DFT results

| crystal | symmetry | functional | result |
|---|---|---|---|
| Y₂CuAl₇ | #99 | r2SCAN meta-GGA | mean Bader effective charge QB of Y 1.57 e; mean Bader effective charge QB of Cu -2.60 e |
| Cs4AgI2Cl | P2/m | r2SCAN+rVV10 | mean Bader effective charge QB of Cs 0.80 e; mean Bader effective charge QB of Ag -0.71 e; mean Bader effective charge QB of I -0.81 e; mean Bader effective charge QB of Cl -0.87 e |
| AuHf4S8 | F-43m | r2SCAN meta-GGA | mean Bader effective charge QB of Au 0.28 e; mean Bader effective charge QB of Hf 2.19 e; mean Bader effective charge QB of S -1.13 e |
| BaMg₄Ag | #51 | r2SCAN meta-GGA | mean Bader effective charge QB of Ba 1.05 e; mean Bader effective charge QB of Mg 0.64 e; mean Bader effective charge QB of Ag -3.61 e |
| Sr₂Rh₅Si₄ | #69 | r2SCAN meta-GGA | mean Bader effective charge QB of Sr 1.42 e; mean Bader effective charge QB of Rh -1.03 e; mean Bader effective charge QB of Si 0.57 e |
| Ag₂Au₃Ga₂ | #12 | r2SCAN meta-GGA | mean Bader effective charge QB of Ag 0.13 e; mean Bader effective charge QB of Au -0.45 e; mean Bader effective charge QB of Ga 0.54 e |
| Mg₂In₆Sn | #2 | r2SCAN meta-GGA | mean Bader effective charge QB of Mg 1.45 e; mean Bader effective charge QB of In -0.37 e; mean Bader effective charge QB of Sn -0.70 e |
| SrRuO3 | I4/mcm | r2SCAN meta-GGA | mean Bader effective charge QB of Sr 1.63 e; mean Bader effective charge QB of Ru 1.84 e; mean Bader effective charge QB of O -1.16 e |
| Mg₃Co₂Si | #227 | r2SCAN meta-GGA | mean Bader effective charge QB of Mg 1.46 e; mean Bader effective charge QB of Co -1.83 e; mean Bader effective charge QB of Si -0.71 e |
| Al₃Te₄ | #166 | r2SCAN+rVV10 | mean Bader effective charge QB of Al 1.68 e; mean Bader effective charge QB of Te -1.26 e |
| Ca2Ag3Sn2 | C2/m | r2SCAN meta-GGA | mean Bader effective charge QB of Ca 1.39 e; mean Bader effective charge QB of Ag -0.52 e; mean Bader effective charge QB of Sn -0.61 e |
| C16H14N2O | P21/m | r2SCAN+rVV10 | mean Bader effective charge QB of C 0.19 e; mean Bader effective charge QB of H 0.06 e; mean Bader effective charge QB of O -1.21 e; mean Bader effective charge QB of N -1.29 e |
| Ag₂CoGaF₇ | #74 | r2SCAN+U | mean Bader effective charge QB of Ag 0.81 e; mean Bader effective charge QB of Co 1.57 e; mean Bader effective charge QB of Ga 2.20 e; mean Bader effective charge QB of F -0.77 e |
| CuAu₆ | #123 | r2SCAN meta-GGA | mean Bader effective charge QB of Cu 0.45 e; mean Bader effective charge QB of Au -0.07 e |
| HfZrMnCo | #216 | r2SCAN meta-GGA | mean Bader effective charge QB of Hf 1.19 e; mean Bader effective charge QB of Zr 1.27 e; mean Bader effective charge QB of Mn -1.16 e; mean Bader effective charge QB of Co -1.29 e |
| ScHfRu₂ | #225 | r2SCAN meta-GGA | mean Bader effective charge QB of Sc 1.52 e; mean Bader effective charge QB of Hf 1.49 e; mean Bader effective charge QB of Ru -1.50 e |
| rubidium tetratitanate (Rb₂Ti₄O₉) | #12 | r2SCAN meta-GGA | mean Bader effective charge QB of Rb 0.87 e; mean Bader effective charge QB of Ti 2.30 e; mean Bader effective charge QB of O -1.22 e |
| BaSb₂Te₄ | #63 | r2SCAN+rVV10 | mean Bader effective charge QB of Ba 1.39 e; mean Bader effective charge QB of Sb 0.69 e; mean Bader effective charge QB of Te -0.70 e |
| LaPd₂Zn₄ | #136 | r2SCAN meta-GGA | mean Bader effective charge QB of La 1.54 e; mean Bader effective charge QB of Pd -0.97 e; mean Bader effective charge QB of Zn 0.10 e |
| Zr₄Co₃Ir | #47 | r2SCAN meta-GGA | mean Bader effective charge QB of Zr 1.44 e; mean Bader effective charge QB of Co -1.22 e; mean Bader effective charge QB of Ir -2.10 e |
| Ni₃Sb₂S₂ | #12 | r2SCAN meta-GGA | mean Bader effective charge QB of Ni 0.17 e; mean Bader effective charge QB of Sb 0.38 e; mean Bader effective charge QB of S -0.64 e |
| Y₂Ru₅Ga₉ | #139 | r2SCAN meta-GGA | mean Bader effective charge QB of Y 1.63 e; mean Bader effective charge QB of Ru -0.76 e; mean Bader effective charge QB of Ga 0.06 e |
| Pb₂ZnF₆ | #138 | r2SCAN meta-GGA | mean Bader effective charge QB of Pb 1.63 e; mean Bader effective charge QB of Zn 1.51 e; mean Bader effective charge QB of F -0.79 e |
| Y₅Ir₄Au | #123 | r2SCAN meta-GGA | mean Bader effective charge QB of Y 1.70 e; mean Bader effective charge QB of Ir -1.77 e; mean Bader effective charge QB of Au -1.40 e |
| SrAu₂Sn₂ | #129 | r2SCAN meta-GGA | mean Bader effective charge QB of Sr 1.46 e; mean Bader effective charge QB of Au -1.03 e; mean Bader effective charge QB of Sn 0.30 e |
| NbVSb₄ | #8 | r2SCAN meta-GGA | mean Bader effective charge QB of Nb 0.91 e; mean Bader effective charge QB of V 0.90 e; mean Bader effective charge QB of Sb -0.45 e |
| Au₃GeSb | #12 | r2SCAN meta-GGA | mean Bader effective charge QB of Au -0.36 e; mean Bader effective charge QB of Ge 0.59 e; mean Bader effective charge QB of Sb 0.48 e |
| Rb₂ThSe₃ | #12 | r2SCAN+rVV10 | mean Bader effective charge QB of Rb 0.79 e; mean Bader effective charge QB of Th 2.26 e; mean Bader effective charge QB of Se -1.28 e |
| TiRhGa₅ | #123 | r2SCAN meta-GGA | mean Bader effective charge QB of Ti 1.22 e; mean Bader effective charge QB of Rh -1.04 e; mean Bader effective charge QB of Ga -0.04 e |
| Ni₈SbP₂ | #12 | r2SCAN meta-GGA | mean Bader effective charge QB of Ni 0.07 e; mean Bader effective charge QB of Sb 0.20 e; mean Bader effective charge QB of P -0.36 e |
| Zr₃Ga₂ | #127 | r2SCAN meta-GGA | mean Bader effective charge QB of Zr 1.04 e; mean Bader effective charge QB of Ga -1.56 e |
| CaPd2F6 | C2/c | r2SCAN meta-GGA | mean Bader effective charge QB of Ca 1.72 e; mean Bader effective charge QB of Pd 1.15 e; mean Bader effective charge QB of F -0.67 e |